DFT results

| Formula | Space group | Case | Theory | Remark | Result |
|---|---|---|---|---|---|
| CeRh2Si2 | I4/mmm | - | r2SCAN | - | Re εr at 633 nm wavelength -2.9; optical dielectric constant (imaginary part, 633 nm) 19 |
| Cu4 Pt3 Sc2 | C2/m | - | r2SCAN | - | enthalpy of formation -0.62 eV atom⁻¹ |
| O4 Rb3 U1 | Cmmm | - | r2SCAN+U | - | formation energy relative to the convex hull 0.0 meV/atom; D_calc 5.79 g/cm3 |
| Bi3 O7 Sc1 | C2221 | - | HSE06 + SOC | - | intrinsic c-axis conductivity per unit relaxation time (σc/τ) at T = 300 K 0.080 ×10¹⁸ per Ω m s; intrinsic c-axis conductivity per unit relaxation time (σc/τ) at T = 600 K 0.79 ×10¹⁸ per Ω m s; intrinsic c-axis conductivity per unit relaxation time (σc/τ) at T = 900 K 2.4 ×10¹⁸ per Ω m s |
| As1 Fe1 O5 Pa1 | C2/c | - | r2SCAN+U | - | electron effective mass mn* (density of states) 17 m_e; electron effective density of states (Nc) at 300 K 1.7e+21 cm⁻³; gap to the next-higher conduction band in the same spin channel 0.00 eV; mh* 6.9 m_e; valence-band density-of-states effective mass 6.5 m_e; effective valence band density of states (300 K) 4.1e+20 cm⁻³ |
| hexagonal La2O3 | P-3m1 | Y_La-Sr_La | HSE06 | shallow levels aren't counted | minimum stable defect charge q -1 e |
| A-site-ordered perovskite YCu3Mn4O12 | Im-3 | (110) surface, ending in 2 O over O | r2SCAN | - | γ_avg 1.48 J/m^2; directionally averaged mean tensile surface stress f 2.6 N/m |
| Hg3 Mn1 Se4 | P-43m | biaxially strained by +1% in the (111) plane, cell otherwise fixed | PBEsol | doubtful: the differences between the cells may be largely numerical noise or rounding | atomic orbital magnetic moment (most magnetic element) 0.012 μ_B |
| Cu5 Pd6 Pt1 | Cmmm | - | r2SCAN | - | mean Pd Bader volume 15.2 Å3; mean Pt Bader volume 17.0 Å3; mean Cu Bader volume 11.0 Å3 |
| ordered In0.2Ga0.8N | Cm | - | LDA | doubtful: it includes the strain energy of another functional's geometry | enthalpy of formation -0.80 eV atom⁻¹ |
| B1 Mg2 O5 Ti1 | Pbam | - | r2SCAN+U | - | effective electron mass in the c direction 1.1 m_e |
| rhodium(001)/calcium titanate (100) (orthorhombic perovskite structure) stack | - | - | r2SCAN+rVV10 | this method failed a lab check: a work of adhesion's change between two substrates | work of separation 1.43 J/m^2; min(W_sep, 2γ_metal) 1.43 J/m^2; contact angle θ 122 degrees |